DFT results

Compound, Symmetry, Theory, Remark, Result
AlAgTeSe, #9, r2SCAN+SOC, -, undoped Seebeck coefficient with scattering by density of states (900 K) -904 μV/K
eta-Ta2N3, -, HSE06+SOC, -, undoped Seebeck coefficient with scattering by density of states (300 K) 11 μV/K; undoped Seebeck coefficient with scattering by density of states (600 K) 19 μV/K; undoped Seebeck coefficient with scattering by density of states (900 K) 28 μV/K
AgCuHgGeS4, I-4, HSE06+SOC, -, undoped Seebeck coefficient with scattering by density of states (600 K) -852 μV/K; undoped Seebeck coefficient with scattering by density of states (900 K) -555 μV/K
PbMgLi2, #225, HSE06+SOC, -, undoped Seebeck coefficient with scattering by density of states (300 K) 0 μV/K; undoped Seebeck coefficient with scattering by density of states (600 K) -2 μV/K; undoped Seebeck coefficient with scattering by density of states (900 K) -5 μV/K
In2AlAs3, I-4m2, HSE06+SOC, -, undoped Seebeck coefficient with scattering by density of states (600 K) -867 μV/K; undoped Seebeck coefficient with scattering by density of states (900 K) -574 μV/K
Hg4Te3S, #115, r2SCAN+SOC, "The undoped crystal's own electrons and holes change the coefficient by 10 μV/K or more up to 10¹⁹ per cm³ at 300 K, up to 10²⁰ at 600 K and up to 10²⁰ at 900 K, and the second set's often at heavier doping and lower temperature too. Those values, of which some even have their sign reversed, hang on the gap, and on giving electrons and holes the same relaxation time. r2SCAN usually makes a gap too narrow", undoped Seebeck coefficient with scattering by density of states (300 K) -134 μV/K; undoped Seebeck coefficient with scattering by density of states (600 K) -109 μV/K; undoped Seebeck coefficient with scattering by density of states (900 K) -92 μV/K
Ga2ZnTe3S, #1, HSE06+SOC, -, undoped Seebeck coefficient with scattering by density of states (900 K) -832 μV/K
SnP2S6, #146, r2SCAN+SOC, -, undoped Seebeck coefficient with scattering by density of states (900 K) -737 μV/K
RhAsP, P21/c, r2SCAN+SOC, "The undoped crystal's own electrons and holes change the coefficient by 10 μV/K or more up to 10¹⁸ per cm³ at 600 K and up to 10¹⁹ at 900 K, and the second set's often at heavier doping and lower temperature too. Those values hang on the gap, and on giving electrons and holes the same relaxation time. r2SCAN usually makes a gap too narrow. HSE06 gives these bands a gap of 0.87 eV", undoped Seebeck coefficient with scattering by density of states (300 K) 1002 μV/K; undoped Seebeck coefficient with scattering by density of states (600 K) 519 μV/K; undoped Seebeck coefficient with scattering by density of states (900 K) 350 μV/K